{"formula": "Pna21 ZnSiN2(010) on R-3c TeO3(01-12)", "xc": "r2SCAN+rVV10", "interface separation energy [J/m²]": 3.16, "shortest nearest-neighbour distance across the interface [Å]": 1.66, "interface dipole potential [eV]": -2.94}
{"formula": "SrMg₂As₂(0001) covered by Ag₂SO₄(001)", "xc": "r2SCAN+rVV10", "interface separation energy [J/m²]": 1.24, "shortest nearest-neighbour distance across the interface [Å]": 1.93, "interface dipole potential [eV]": 1.62}
{"formula": "film of TiN(001) on ζ-Fe2N-type W₂C(111)", "xc": "r2SCAN+rVV10", "work of interfacial separation per unit area [J/m²]": 2.85, "work of adhesion (limited to the metal's work of cohesion) [J/m²]": 2.85, "Young contact angle θY [deg]": 53.3, "equilibrium interfacial distance d0 [Å]": 1.75}
{"formula": "Ca₂SnO₄(010) covered by WSe₂(0001)", "xc": "r2SCAN+rVV10", "interface separation energy [J/m²]": 0.513, "shortest nearest-neighbour distance across the interface [Å]": 3.21, "interface dipole potential [eV]": 0.494}
{"formula": "I-42d MgGeAs2(101) on I-42d AgAlSe2(101), fit 3", "xc": "r2SCAN+rVV10", "interface separation work (W_sep) [J/m²]": 0.84, "smallest atom-to-atom distance between the two slabs [Å]": 2.49, "interface dipole energy [eV]": -0.83}
{"formula": "hexagonal MoTe₂(0001) covered by TaS₂(0001)", "xc": "r2SCAN+rVV10", "remark": "this method failed a lab check: work of separation", "interface separation energy [J/m²]": 0.35}
{"formula": "Fm-3m ZrN(100) on Fm-3m LiI(100), fit 2", "xc": "r2SCAN+rVV10", "remark": "this method failed a lab check: work of separation", "interface separation energy [J/m²]": 0.411}
{"formula": "Pbcn BiVO4(010) on Pnma YScO3(110)", "xc": "r2SCAN+rVV10", "interface separation energy [J/m²]": 1.37, "shortest nearest-neighbour distance across the interface [Å]": 2.19, "interface dipole potential [eV]": 0.32}